Computed values

When rock-salt BaO (Fm-3m) is calculated with r²SCAN+D3(BJ), the cell volume (Z = 4) is 171.2 Å³. When monoclinic TaSn2TiS8 (P2/m) is calculated with r²SCAN+D3(BJ), the cell volume is 259.5 Å³, the number of formula units Z is 1 and the volume per atom is 21.63 Å³. We ran PBE on PdTe2 (P-3m1) and found that its cell volume (Z = 1) is 75.81 Å³ and its volume per atom is 25.27 Å³. When tetragonal SnCdTe2 (P4/mmm) is calculated with r2SCAN, the cell volume (4 atoms) is 120.2 Å³ and the volume per atom is 30.04 Å³.